DFT results

In3IBrCl (space group P21/m) by r2SCAN+rVV10 → formation energy -0.74 eV/atom
CeH2I3 (space group P-1) by hybrid DFT (HSE06) → calculated band gap 2.78 eV
monoclinic hafnium oxide (space group P21/c), Ca–H defect pair (Ca_Hf–H_i) by PBE0 (remark: the host may rearrange around Ca_Hf–H_i(+2); the host may rearrange around Ca_Hf–H_i(+1)) → transition level above valence band (+2/+1) 0.62 eV
NiCu3K4S5 (space group Pm) by DFT (r2SCAN) → density 2.55 g/cm³, energy above competing phases 56 meV/atom, cohesive energy 3.48 eV/atom, states at Fermi level 0.26 per eV per atom
ZrY2CaO6 (space group R3) by DFT (r2SCAN) → mean phonon frequency (Ca) 238 cm-1, mean phonon frequency (Y) 191 cm-1, mean phonon frequency (Zr) 229 cm-1, mean phonon frequency (O) 400 cm-1
Ni2Ir2Ru3 (space group R-3m) by DFT (PBEsol) → volume 12.9 Å³/atom
C13H14AgClN2O4S2 (space group P-1) by r2SCAN+rVV10 → bulk over shear modulus 2.72, longitudinal sound speed 3.13 km/s, transverse sound speed 1.56 km/s, mean sound speed 1.75 km/s, Debye temperature 238 K, minimum lattice thermal conductivity 0.73 W/(m K)
AlGa2Ru3 (space group Cmmm) by PET-OMat-S (machine-learned potential) → volume 13.8 Å³/atom
V2AuAgS4 (space group P-3m1) by hybrid DFT (HSE06) → calculated least direct gap 0.24 eV, calculated band gap with spin-orbit coupling 0.24 eV
SiC2N4(110) (Pn-3m)/YNiBi(110) (F-43m) by r2SCAN+rVV10 → work of separation 0.158 J/m², shortest distance across 2.08 Å, interface dipole 1.10 eV
AlKTe2 (space group I-42d) by HSE06+D3 → calculated least direct gap 3.01 eV, calculated band gap with spin-orbit coupling 2.88 eV, density 4.02 g/cm³, energy above competing phases 74 meV/atom
Zr2S3(001) (space group C2/m) by DFT (r2SCAN) → surface energy 0.64 J/m2